DFT results

Compound, Symmetry, Theory, Result
Li2Sr2Ni15, "R-3m, No. 166", r2SCAN, cell volume V (hexagonal axes) 737.6 Å³; number of atoms in the cell 57
Sc3SiSe2, C2/c, r2SCAN, cell volume V (24 atoms) 492.0 Å³
BaNi2P2, "I4/mmm, No. 139", r2SCAN, unit-cell volume (10 atoms) 183.7 Å³
MnNi2Ag3, "Fd-3m, No. 227", r2SCAN, volume of the conventional unit cell (96 atoms) 1393 Å³
SnGe4C, "P3m1, No. 156", PET-OMat-S (machine-learned potential), unit-cell volume 130.9 Å³; number of atoms in the cell 6; volume per atom 21.81 Å³
delafossite PdCoO2, -, r2SCAN+rVV10, unit cell volume (hexagonal axes) 121.5 Å³; number of formula units Z 3
spinel-type Fe2AlO4, -, PBE, volume of the conventional unit cell 581.0 Å³; number of atoms in the cell 56
orthorhombic perovskite CdSnO3, -, r2SCAN+rVV10, cell volume V 240.2 Å³; number of atoms in the cell 20
AuCu2AsS4, "P-42m, No. 111", PBE+D4, unit-cell volume 156.2 Å³; number of atoms in the cell 8
Pb3SSe2, "Immm, No. 71", rev-vdW-DF2, unit-cell volume (12 atoms) 354.4 Å³
Pt2SSe3, "C2/m, No. 12", GFN1-xTB (tight binding), unit cell volume 449.0 Å³; number of formula units Z 4
In2Al2N3P, "Pmm2, No. 25", LDA, cell volume V (8 atoms) 116.5 Å³
Pd5PbSb, "P4/mmm, No. 123", BEEF-vdW, unit cell volume 131.8 Å³; number of formula units Z 1; volume per atom 18.82 Å³
Co2CuSnGe, "Pmma, No. 51", r2SCAN+rVV10, cell volume V 137.6 Å³; number of formula units Z 2
ordered ScIn0.8Ga0.2, "P4/mmm, No. 123", r2SCAN, unit-cell volume (10 atoms) 215.3 Å³; volume per atom 21.53 Å³
SiC, "P-3m1, No. 164", PBEsol, volume of the unit cell 127.6 Å³; number of formula units Z 6
Ba, "Im-3m, No. 229", PBEsol, cell volume (2 atoms) 117.0 Å³
V2O3, "Ia-3, No. 206", HSE06, unit cell volume (80 atoms) 824.0 Å³; volume per atom 10.30 Å³
Ag4Cu5, "C2/m, No. 12", EAM (force field), conventional cell volume 263.0 Å³; number of atoms in the cell 18
CsSbTe4, "P-1, No. 2", r2SCAN+rVV10, cell volume (Z = 2) 475.3 Å³; volume per atom 39.61 Å³
Hf2SnB2, "P63/mmc, No. 194", r2SCAN, cell volume 145.7 Å³; number of formula units Z 2; volume per atom 14.57 Å³
ordered PbZr0.8Ti0.2O3, "Cm, No. 8", HSE06, volume of the unit cell 715.5 Å³; number of atoms in the cell 50
LiGaSTe, "P3m1, No. 156", r2SCAN+D3(BJ), unit cell volume (8 atoms) 177.8 Å³
ScSe, P63/mmc, LDA, volume of the conventional unit cell (4 atoms) 77.40 Å³; volume per atom 19.35 Å³